First-principles data

compound	symmetry	method	result
ordered Hf0.5Zr0.5O2	Pc	an optimally tuned hybrid (PBE-based, with a spin-orbit correction)	calculated difference between the minimum direct gap and the fundamental gap with the optimally tuned hybrid functional 0.29 eV
Li2B4O7 (dilithium tetraborate)	I4_1cd	an optimally tuned hybrid (PBE-based)	calculated difference between the minimum direct gap and the fundamental gap with the optimally tuned hybrid functional 0.07 eV; tuned fraction of short-range exact exchange 37.4 %; spread Ω of the Wannier function used in the optimal tuning 0.80 Å²
H3I3PtRb2	P31m	an optimally tuned hybrid (PBE-based, with a spin-orbit correction)	calculated difference between the minimum direct gap and the fundamental gap with the optimally tuned hybrid functional 0.20 eV
ScOBr (scandium oxide bromide)	Pmmn	an optimally tuned hybrid (PBE-based, with a spin-orbit correction)	calculated difference between the minimum direct gap and the fundamental gap with the optimally tuned hybrid functional 0.00 eV
CdLiPS4	I-4	an optimally tuned hybrid (PBE-based, with a spin-orbit correction)	calculated difference between the minimum direct gap and the fundamental gap with the optimally tuned hybrid functional 0.38 eV
F2OScTl	P4/mmm	an optimally tuned hybrid (PBE-based, with a spin-orbit correction)	calculated difference between the minimum direct gap and the fundamental gap with the optimally tuned hybrid functional 0.80 eV
B10C2KNa	I4mm	an optimally tuned hybrid (PBE-based)	calculated difference between the minimum direct gap and the fundamental gap with the optimally tuned hybrid functional 0.13 eV; tuned fraction of short-range exact exchange 27.4 %; spread Ω of the Wannier function used in the optimal tuning 1.90 Å²
ordered CsBr2.25Cl0.75	Pm	an optimally tuned hybrid (PBE-based, with a spin-orbit correction)	calculated difference between the minimum direct gap and the fundamental gap with the optimally tuned hybrid functional 0.04 eV
O2SrTl2	P-3m1	an optimally tuned hybrid (PBE-based, with a spin-orbit correction)	calculated difference between the minimum direct gap and the fundamental gap with the optimally tuned hybrid functional 0.14 eV
RbBePO4	Pna21	an optimally tuned hybrid (PBE-based, with a spin-orbit correction)	calculated difference between the minimum direct gap and the fundamental gap with the optimally tuned hybrid functional 0.00 eV
cristobalite-type boron arsenate	I-4	an optimally tuned hybrid (PBE-based, with a spin-orbit correction)	calculated difference between the minimum direct gap and the fundamental gap with the optimally tuned hybrid functional 0.46 eV
α-lithium gallium oxide	-	an optimally tuned hybrid (PBE-based, with a spin-orbit correction)	calculated difference between the minimum direct gap and the fundamental gap with the optimally tuned hybrid functional 0.19 eV
Ba2MgZnS4	Cm	an optimally tuned hybrid (PBE-based, with a spin-orbit correction)	calculated difference between the minimum direct gap and the fundamental gap with the optimally tuned hybrid functional 0.17 eV
Br4RbTl3	Pm-3m	an optimally tuned hybrid (PBE-based, with a spin-orbit correction)	calculated difference between the minimum direct gap and the fundamental gap with the optimally tuned hybrid functional 0.00 eV
BiMo2O8Tl	Pccm	an optimally tuned hybrid (PBE-based, with a spin-orbit correction)	calculated difference between the minimum direct gap and the fundamental gap with the optimally tuned hybrid functional 0.00 eV
LaN	R3m	an optimally tuned hybrid (PBE-based, with a spin-orbit correction)	calculated difference between the minimum direct gap and the fundamental gap with the optimally tuned hybrid functional 0.00 eV
CaMgP2Se6	P-31c	an optimally tuned hybrid (PBE-based, with a spin-orbit correction)	calculated difference between the minimum direct gap and the fundamental gap with the optimally tuned hybrid functional 0.00 eV
CaN2Sn	R-3m	an optimally tuned hybrid (PBE-based, with a spin-orbit correction)	calculated difference between the minimum direct gap and the fundamental gap with the optimally tuned hybrid functional 0.02 eV
O8SrTl4V2	I4_1/a	an optimally tuned hybrid (PBE-based, with a spin-orbit correction)	calculated difference between the minimum direct gap and the fundamental gap with the optimally tuned hybrid functional 0.15 eV
LuP2Rb3	Ibam	an optimally tuned hybrid (PBE-based, with a spin-orbit correction)	calculated difference between the minimum direct gap and the fundamental gap with the optimally tuned hybrid functional 0.00 eV
Li2ZrTeO6	R3	an optimally tuned hybrid (PBE-based, with a spin-orbit correction)	calculated difference between the minimum direct gap and the fundamental gap with the optimally tuned hybrid functional 0.35 eV
chalcopyrite copper gallium disulfide	-	an optimally tuned hybrid (PBE-based, with a spin-orbit correction)	calculated difference between the minimum direct gap and the fundamental gap with the optimally tuned hybrid functional 0.00 eV
Sr3CaNb2O9	P-3c1	an optimally tuned hybrid (PBE-based, with a spin-orbit correction)	calculated difference between the minimum direct gap and the fundamental gap with the optimally tuned hybrid functional 0.17 eV
CaF4Pb	Fd-3m	an optimally tuned hybrid (PBE-based, with a spin-orbit correction)	calculated difference between the minimum direct gap and the fundamental gap with the optimally tuned hybrid functional 0.02 eV